BaGa<sub>2</sub>Sn<sub>2</sub> (I4/mmm) | DFT-r2SCAN | σ<sub>abs</sub>/V for a small spherical nanoparticle in water at λ = 400–700 nm: 11 μm²/μm³ | σ<sub>abs</sub>/V for a small spherical nanoparticle in water at λ = 700–1350 nm: 4.7 μm²/μm³
Ba<sub>2</sub>Ga<sub>3</sub>Al<sub>5</sub> (P-4m2) | DFT-r2SCAN | σ<sub>abs</sub>/V for a small spherical nanoparticle in water at λ = 400–700 nm: 10 μm²/μm³ | σ<sub>abs</sub>/V for a small spherical nanoparticle in water at λ = 700–1350 nm: 4.7 μm²/μm³
HfAuZn<sub>2</sub> (F-43m) | DFT-r2SCAN | σ<sub>abs</sub>/V for a small spherical nanoparticle in water at λ = 400–700 nm: 15 μm²/μm³ | σ<sub>abs</sub>/V for a small spherical nanoparticle in water at λ = 700–1350 nm: 5.0 μm²/μm³
Zr<sub>3</sub>Cu<sub>3</sub>O (Fd-3m) | DFT-r2SCAN | σ<sub>abs</sub>/V for a small spherical nanoparticle in water at λ = 400–700 nm: 19 μm²/μm³ | σ<sub>abs</sub>/V for a small spherical nanoparticle in water at λ = 700–1350 nm: 5.2 μm²/μm³
Yb<sub>2</sub>Pd<sub>2</sub>In (P4/mbm) | DFT-r2SCAN | σ<sub>abs</sub>/V for a small spherical nanoparticle in water at λ = 400–700 nm: 26 μm²/μm³ | σ<sub>abs</sub>/V for a small spherical nanoparticle in water at λ = 700–1350 nm: 4.6 μm²/μm³
Ta<sub>2</sub>PtSe<sub>4</sub>S<sub>2</sub> (C2/m) | r2SCAN+rVV10 | σ<sub>abs</sub>/V for a small spherical nanoparticle in water at λ = 400–700 nm: 6.9 μm²/μm³ | σ<sub>abs</sub>/V for a small spherical nanoparticle in water at λ = 700–1350 nm: 4.9 μm²/μm³
LaCuAl<sub>11</sub> (C2/m) | DFT-r2SCAN | σ<sub>abs</sub>/V for a small spherical nanoparticle in water at λ = 400–700 nm: 6.9 μm²/μm³ | σ<sub>abs</sub>/V for a small spherical nanoparticle in water at λ = 700–1350 nm: 1.5 μm²/μm³
MnPt2Zn (P4/mmm) | DFT-r2SCAN | σ<sub>abs</sub>/V for a small spherical nanoparticle in water at λ = 400–700 nm: 16 μm²/μm³ | σ<sub>abs</sub>/V for a small spherical nanoparticle in water at λ = 700–1350 nm: 5.0 μm²/μm³